Calculations on scheelite VScO₄ with r2SCAN, harmonic, at constant volume yield a harmonic heat capacity at 298 K by r2SCAN of 108.6 J/(mol K).

With r2SCAN meta-GGA, we obtain for Pt₉RhY₂ in P4/mmm an energy above the convex hull of 61 meV atom⁻¹, an atomization energy per atom of 6.07 eV atom⁻¹, a total density of states (TDOS) at EF of 0.84 per eV per atom, a band value of the electronic specific heat coefficient of 23.8 mJ/(mol K²), a theoretical density of 17.06 g/cm³ and a spin-orbit-corrected formation energy per atom of -0.639 eV atom⁻¹.

With r2SCAN meta-GGA, we obtain for AuPd₄S in C2/c an energy above the convex hull of 81 meV atom⁻¹, an atomization energy per atom of 3.93 eV atom⁻¹, a total density of states (TDOS) at EF of 0.52 per eV per atom, a band value of the electronic specific heat coefficient of 7.38 mJ/(mol K²), a theoretical density of 11.34 g/cm³ and a spin-orbit-corrected formation energy per atom of -0.135 eV atom⁻¹.

With PET-MAD, harmonic, on a structure that the potential relaxed and DFT didn't, we obtain for ZrY₂N₂S₂ in Pnma an ω_upper/ω_lower of the lowest phonon gap (MLIP, 1 if none) of 1.1, a ZPE (MLIP) of 53.5 meV atom⁻¹ and a vibrational entropy at 298 K from a machine-learning potential of 166.6 J/(mol K).

With r2SCAN meta-GGA, we obtain for LaTeF in P4/nmm a S(298.15 K) of 112.86 J/(mol K).

Calculations on NpSi₂ in I4₁/amd with r2SCAN meta-GGA yield an energy above the convex hull of 0.0 meV atom⁻¹, an atomization energy per atom of 5.11 eV atom⁻¹, a total density of states (TDOS) at EF of 0.69 per eV per atom, a band value of the electronic specific heat coefficient of 4.89 mJ/(mol K²), a theoretical density of 8.55 g/cm³ and a spin-orbit-corrected formation energy per atom of -0.518 eV atom⁻¹. In experiments on NpSi2 (I41/amd), the density is 9.027 g/cm³ (X-ray).

Calculations on Pt₃LaS₄ in Pm-3n with r2SCAN meta-GGA yield an energy above the convex hull of 49 meV atom⁻¹, an atomization energy per atom of 5.18 eV atom⁻¹, a total density of states (TDOS) at EF of 0.45 per eV per atom, a band value of the electronic specific heat coefficient of 8.56 mJ/(mol K²), a theoretical density of 9.27 g/cm³ and a spin-orbit-corrected formation energy per atom of -1.056 eV atom⁻¹.

Calculations on Mg3V2Al18 in Fd-3m with r2SCAN meta-GGA yield a constant-volume heat capacity (Cv, 50 K) of 64 J/(mol K), a constant-volume heat capacity (Cv, 100 K) of 248 J/(mol K), a constant-volume heat capacity (Cv, 200 K) of 444 J/(mol K), a constant-volume heat capacity (Cv, 298 K) of 508 J/(mol K), a constant-volume heat capacity (Cv, 600 K) of 557 J/(mol K) and a constant-volume heat capacity (Cv, 1000 K) of 568 J/(mol K).

Calculations on ZrScMgS₄ in Imma with r2SCAN meta-GGA yield an energy above the convex hull of 47 meV atom⁻¹, an atomization energy per atom of 5.21 eV atom⁻¹, a total density of states (TDOS) at EF of 0.37 per eV per atom, a band value of the electronic specific heat coefficient of 6.09 mJ/(mol K²) and a theoretical density of 3.17 g/cm³.

With r2SCAN+rVV10, we obtain for ordered Hg₀.₁₂₅Cd₀.₈₇₅Te in F-43m a constant-volume heat capacity (Cv, 50 K) of 27.0 J/(mol K), a constant-volume heat capacity (Cv, 100 K) of 41.0 J/(mol K), a constant-volume heat capacity (Cv, 200 K) of 47.4 J/(mol K), a constant-volume heat capacity (Cv, 298 K) of 48.8 J/(mol K), a constant-volume heat capacity (Cv, 600 K) of 49.6 J/(mol K) and a constant-volume heat capacity (Cv, 1000 K) of 49.8 J/(mol K).

With r2SCAN+rVV10, we obtain for As-Se-Ge glass (40 at.% Se and 20 at.% Ge, balance As) (remark: a learned potential made the glass) a phonon entropy at 300 K of 4.69 k_B per atom and a ZPE of 28.3 meV atom⁻¹.

Calculations on Pd₂MgCaSi₂ in P-3m1 with PBEsol+DMFT yield a γ of 5.838 mJ/(mol K²).

With r2SCAN meta-GGA, we obtain for NaNb3O8 in Pmmn a constant-volume heat capacity (Cv, 50 K) of 36 J/(mol K), a constant-volume heat capacity (Cv, 100 K) of 102 J/(mol K), a constant-volume heat capacity (Cv, 200 K) of 185 J/(mol K), a constant-volume heat capacity (Cv, 298 K) of 227 J/(mol K), a constant-volume heat capacity (Cv, 600 K) of 275 J/(mol K) and a constant-volume heat capacity (Cv, 1000 K) of 289 J/(mol K).

Calculations on SnCuGd₃S₇ in P6₃ with r2SCAN meta-GGA yield a vibrational entropy S_vib at T = 50 K of 50 J/(mol K), a vibrational entropy S_vib at T = 100 K of 139 J/(mol K), a vibrational entropy S_vib at T = 200 K of 289 J/(mol K), a vibrational entropy S_vib at T = 298 K of 394 J/(mol K), a vibrational entropy S_vib at T = 600 K of 594 J/(mol K) and a vibrational entropy S_vib at T = 1000 K of 745 J/(mol K).

Calculations on InRh₂Ca₂ in Immm with r2SCAN meta-GGA yield an energy above the convex hull of 0.0 meV atom⁻¹, an atomization energy per atom of 4.06 eV atom⁻¹, a total density of states (TDOS) at EF of 0.34 per eV per atom, a band value of the electronic specific heat coefficient of 4.00 mJ/(mol K²) and a theoretical density of 6.07 g/cm³.

With r2SCAN meta-GGA, we obtain for Sn₂PaNa₃S₆ in C2/m a vibrational entropy S_vib at T = 50 K of 60 J/(mol K), a vibrational entropy S_vib at T = 100 K of 167 J/(mol K), a vibrational entropy S_vib at T = 200 K of 332 J/(mol K), a vibrational entropy S_vib at T = 298 K of 443 J/(mol K), a vibrational entropy S_vib at T = 600 K of 647 J/(mol K) and a vibrational entropy S_vib at T = 1000 K of 798 J/(mol K).

With r2SCAN meta-GGA, we obtain for Ni5Rh3 in I-4m2 an energy above the convex hull of 17 meV atom⁻¹, an atomization energy per atom of 4.93 eV atom⁻¹, a total density of states (TDOS) at EF of 0.90 per eV per atom, a band value of the electronic specific heat coefficient of 16.96 mJ/(mol K²) and a theoretical density of 10.39 g/cm³.

Calculations on Hg₄Na₂K in I4/mmm with r2SCAN meta-GGA yield an energy above the convex hull of 0.0 meV atom⁻¹, an atomization energy per atom of 0.98 eV atom⁻¹, a total density of states (TDOS) at EF of 0.37 per eV per atom, a band value of the electronic specific heat coefficient of 6.02 mJ/(mol K²), a theoretical density of 7.53 g/cm³ and a spin-orbit-corrected formation energy per atom of -0.300 eV atom⁻¹.

Calculations on TiPtAl in P63/mmc with r2SCAN meta-GGA yield an energy above the convex hull of 9 meV atom⁻¹, an atomization energy per atom of 5.64 eV atom⁻¹, a total density of states (TDOS) at EF of 0.48 per eV per atom, a band value of the electronic specific heat coefficient of 3.36 mJ/(mol K²), a theoretical density of 9.75 g/cm³ and a spin-orbit-corrected formation energy per atom of -0.979 eV atom⁻¹.

With PET-OMat, harmonic, at constant volume, on a structure that the potential relaxed and DFT didn't, we obtain for CrIrSi2 in P21/c a harmonic heat capacity at 298 K by a learned potential of 87.2 J/(mol K).

With r2SCAN meta-GGA, we obtain for Pd₆Gd₃Sb₅ in Pmmn an energy above the convex hull of 37 meV atom⁻¹, an atomization energy per atom of 4.42 eV atom⁻¹, a total density of states (TDOS) at EF of 0.40 per eV per atom, a band value of the electronic specific heat coefficient of 13.3 mJ/(mol K²), a theoretical density of 9.63 g/cm³ and a spin-orbit-corrected formation energy per atom of -0.885 eV atom⁻¹.

With PBEsol+DMFT, we obtain for IrNiPd4 in Amm2 (-0.75% biaxial strain in the (001) plane) a γ of 21.288 mJ/(mol K²).

With r2SCAN meta-GGA, we obtain for Ti5TaIr6 in Immm an energy above the convex hull of 0.0 meV atom⁻¹, an atomization energy per atom of 7.10 eV atom⁻¹, a total density of states (TDOS) at EF of 0.57 per eV per atom, a band value of the electronic specific heat coefficient of 16.2 mJ/(mol K²), a theoretical density of 14.54 g/cm³ and a spin-orbit-corrected formation energy per atom of -0.917 eV atom⁻¹.

With r2SCAN meta-GGA, we obtain for AuGa₂ (Ga → Zn substitution at 3 of 14 Ga sites) a relative formation volume of 3.50 %, a ΔHf of -0.223 eV/atom and an energy relative to the lowest-energy decomposition products of -0.0040 eV/atom.